Calculated properties

When PdBr2 in Pnnm (temperature: 600, bands: hse06, doping: 19) is calculated with r²SCAN's bands fitted to HSE06's (with spin-orbit coupling), the signed HSE06+SOC energy gap of the underlying bands (negative = overlap) is 2.00 eV.